Computed values

* orthorhombic Rh6V5Si [No. 71]: DFT (r2SCAN) E above hull 0.0 meV/atom, cohesive energy 5.62 eV per atom, DOS at E_F 0.36 per eV per atom, Sommerfeld parameter γ from the bare DOS at E_F 10.2 mJ/(mol K²), crystal density 9.30 g/cm^3
* Ba2Ga3Ge [Fmmm]: DFT (r2SCAN) E above hull 0.0 meV/atom, cohesive energy 3.38 eV per atom, DOS at E_F 0.33 per eV per atom, Sommerfeld parameter γ from the bare DOS at E_F 4.62 mJ/(mol K²), crystal density 5.44 g/cm^3
* monoclinic NiHf2GeSi [No. 12]: DFT (r2SCAN) E above hull 0.0 meV/atom, cohesive energy 6.01 eV per atom, DOS at E_F 0.55 per eV per atom, Sommerfeld parameter γ from the bare DOS at E_F 6.45 mJ/(mol K²), crystal density 10.81 g/cm^3, ΔE_f with SOC -0.828 eV per atom
* orthorhombic Ca3SbP [No. 51]: r2SCAN+rVV10 E above hull 57 meV/atom, cohesive energy 3.83 eV per atom, DOS at E_F 0.02 per eV per atom, Sommerfeld parameter γ from the bare DOS at E_F 0.25 mJ/(mol K²), crystal density 3.10 g/cm^3, ΔE_f with SOC -1.230 eV per atom
* CaPo [Fm-3m]: r2SCAN, harmonic edge wavenumber ratio ν_high/ν_low for the first gap in the r2SCAN lattice vibration spectrum (1 in the absence of a gap) 1.55, r2SCAN zero-point vibrational energy 19.7 meV/atom, DFT (r2SCAN) vibrational entropy at T = 298 K 90.4 J/(mol K)
* TlCu2GaS4 [I-42m]: DFT (r2SCAN) E above hull 26 meV/atom, cohesive energy 3.57 eV per atom, DOS at E_F 0.011 per eV per atom, Sommerfeld parameter γ from the bare DOS at E_F 0.24 mJ/(mol K²), crystal density 5.40 g/cm^3, ΔE_f with SOC -0.504 eV per atom
* HfTiTa6Si4 [Amm2]: PBEsol+DMFT γ 16.33 mJ/(mol K²)
* NbP [I41md]: DFT (r2SCAN) C_V,m at 50 K 4.0 J/(mol K), C_V,m at 100 K 18.0 J/(mol K), C_V,m at 200 K 36.2 J/(mol K), C_V,m at 298 K 42.8 J/(mol K), C_V,m at 600 K 48.0 J/(mol K), C_V,m at 1000 K 49.2 J/(mol K)